Simulation summary

| Compound | Symmetry | System | Functional | Remark | Result |
|---|---|---|---|---|---|
| Bi2Se2S | Pnma | - | r²SCAN and r²SCAN+rVV10 | - | high-frequency dielectric constant 14.2; ε_ion 54.4; refr. index 3.77; optical birefringence 0.537; reflectivity below the band gap 0.337; electronic part of the polarisability (αel) 26.3 Å³ per formula unit |
| AuTa2Zn | Cmm2 | - | r2SCAN meta-GGA | - | Ta 5d partial density of states at the Fermi level per eV per Ta atom 0.79; Au 5d partial density of states at the Fermi level per eV per Au atom 0.12; Zn 3d partial density of states at the Fermi level per eV per Zn atom 0.015 |
| MgSc4Zr | P4/mmm | - | vdW-DF2 | - | computed VBM–CBM gap 0.00 eV |
| AlBiO3 | Pnma | - | r2SCAN meta-GGA | - | energy separation ΔE to the next valence band 0.00 eV |
| ordered Rb2Mg0.5Cd0.5Sn | C2/m | - | r2SCAN meta-GGA | - | closest Cd–Sn contact distance 2.78 angstrom; closest Mg–Sn contact distance 2.78 angstrom; minimum Rb–Rb interatomic distance 3.90 angstrom |
| wurtzite aluminum antimonide | - | - | r²SCAN and r²SCAN+rVV10 | signs depend on the cell's orientation | ionic part of the EO coefficient r33 0.73 pm/V; ionic part of the EO coefficient r13 -0.17 pm/V; ionic part of the EO coefficient r51 -0.17 pm/V |
| C2GaNb4S | P-6m2 | - | r2SCAN meta-GGA | - | absorption cross section per particle volume (C_abs/V) for a small sphere immersed in water, 400 to 700 nm 15 μm²/μm³; absorption cross section per particle volume (C_abs/V) for a small sphere immersed in water, 700 to 1350 nm 5.0 μm²/μm³ |
| Be2TeS | I-42d | P on S's site, in the growth that favours it most | r²SCAN with HSE06 band edges | further charges may be stable | ΔEf(q = 0) with the Fermi energy at the VBM 0.84 eV; ΔEf(q = -1) with the Fermi energy at the VBM 1.67 eV |
| NbTe5 | Cmcm | - | r²SCAN+rVV10 | - | electric field gradient Vzz at Nb -2.89 ×10²¹ V/m²; Nb-site field-gradient asymmetry parameter 0.16; size of the Nb NMR quadrupolar coupling CQ 22.3 MHz; highest Nb NQR frequency 3.71 MHz |
| Ca4N8TaZr3 | R-3m | - | r2SCAN meta-GGA | - | V/N 12.9 Å³ per atom |
| ordered YTe0.25Se0.75 | P63/mmc | - | r²SCAN+rVV10 | - | electric field gradient Vzz at Te 8.12 ×10²¹ V/m²; Te-site field-gradient asymmetry parameter 0.00 |
| Cr5Mn6V | Cmmm | - | r2SCAN meta-GGA | - | magnetic moment on the vanadium atom -2.02 μ_B |
| defect chalcopyrite cadmium gallium telluride | I-4 | - | r²SCAN+rVV10 | - | total magnetic moment per atom 0.00 μB/atom |
| M-NdNbO4(010) contacted by 1T-PtTe2(0001) | - | - | r²SCAN+rVV10 with HSE06 band edges | this method failed a lab check: a barrier's change between two metals on one substrate; 4f levels left out | Schottky barrier to the conduction band 1.83 eV; Schottky barrier to the valence band 3.35 eV |
| Mg2CrRh5B2 | P4/mbm | - | r2SCAN meta-GGA | - | closest Rh–B contact distance 2.13 angstrom; closest Cr–Rh contact distance 2.59 angstrom; closest Mg–B contact distance 2.64 angstrom |
| Cd2S2SeZn | P3m1 | - | DFT (PBEsol) | - | electron band mass 0.10 m_e |